DFT results

r2SCAN gives L12 titanium trialuminide (-0.5% biaxial strain parallel to (001)) a lowest Γ-point phonon frequency excluding acoustic modes (imaginary reported as negative) of 271.4 cm⁻¹.
PET-OMat-S (machine-learned potential) predicts that ZnTiN2 [I-42d] has a lowest Γ-point phonon frequency excluding acoustic modes (imaginary reported as negative) of 149.1 cm⁻¹.